Calculated properties

Calculations on HfZr3S8 (space group P-42m) with SevenNet-l3i5+D3(BJ) (machine-learned potential) yield a cell volume of 246.4 Å³ and a number of formula units Z of 1.
With r2SCAN, we obtain for Sc8AgAu3Hg2Al2 (space group Cm) a cell volume of 641.9 Å³ and a number of atoms in the cell of 32.
With r2SCAN+D4, we obtain for PCl2F (space group Pnma) a cell volume of 398.4 Å³, a number of atoms in the cell of 16 and a volume per atom of 24.90 Å³.
With r2SCAN, we obtain for Pb3Ag2Zn2P4 (space group P-3m1) a cell volume (Z = 1) of 239.9 Å³.
Calculations on AgSbS (space group Pnma) with PBEsol yield a cell volume (Z = 4) of 312.8 Å³.
Calculations on Fr8Pd4Bi3Sb (space group Imm2) with PBEsol yield a cell volume of 1352 Å³ and a number of atoms in the cell of 32.
With r2SCAN, we obtain for GdGaO2 (space group P21) a cell volume (Z = 20) of 1192 Å³.
With CHGNet 0.3.0 (machine-learned potential), we obtain for Cs2PbSe3 (space group C2/m) a cell volume (Z = 4) of 1035 Å³.
Calculations on KAg2F6 (space group P4/mmm) with r2SCAN yield a cell volume of 147.6 Å³ and a number of formula units Z of 1.
Calculations on SrMg2Sb2 (space group C2/m) with AM05 yield a cell volume (10 atoms) of 301.4 Å³.
With PET-OMat-S (machine-learned potential), we obtain for pyrophanite (MnTiO3) (space group R-3) (remark: not the ground state) a cell volume (hexagonal axes) of 338.4 Å³ and a number of atoms in the cell of 30.
Calculations on Bi8Se9 (space group R-3m) with r2SCAN+D4 yield a cell volume (hexagonal axes, 51 atoms) of 1533 Å³.